{"compound": "Ir₂NiCu₂Al₅", "space_group": "Cm, monoclinic", "method": "DFT-PBEsol", "average volume per atom [Å3/atom]": 14.1}
{"compound": "CsTbS₂", "space_group": "P6₃/mmc, hexagonal", "system": "negative charge carriers (e⁻)", "method": "DFT-HSE06", "thermopower at 300 K for a doping level of 1e+18 cm⁻³ [uV/K]": -512, "thermopower at 300 K for a doping level of 1e+19 cm⁻³ [uV/K]": -316, "thermopower at 300 K for a doping level of 1e+20 cm⁻³ [uV/K]": -139, "thermopower at 300 K for a doping level of 1e+21 cm⁻³ [uV/K]": -32}
{"compound": "calcium diselenite", "space_group": "Pbca, orthorhombic", "system": "S-for-O substitution, site 8c at 0.24 0.13 0.77", "method": "DD-RSH-CAM", "E(2+/0) - E_VBM [eV]": 1.74, "E_CBM - E(2+/0) [eV]": 4.84}
{"compound": "CoB", "space_group": "Pnma", "method": "DFT-HSE06", "frequency of the lowest Γ-point optical mode (negative values denote imaginary frequencies) [cm^-1]": 197.2}
{"compound": "SrAg2Se2", "space_group": "P-3m1", "method": "BLYP", "average volume per atom [Å3/atom]": 27.3}
{"compound": "Ta₃WTi₂C₆", "space_group": "P3̄m1, trigonal", "method": "DFT (LDA)", "average DOS within approximately ±0.4 eV of the Fermi level [states/eV per atom]": 0.334}
{"compound": "Cu₂ZnTiS₄", "space_group": "I4̄2m, tetragonal", "method": "PET-MAD-S 1.6 (machine-learned potential)", "frequency of the lowest Γ-point optical mode (negative values denote imaginary frequencies) [cm^-1]": 72.19}
{"compound": "NaMn2S4", "space_group": "P2/m", "method": "DFT-r2SCAN", "formation enthalpy [eV atom⁻¹]": -0.97}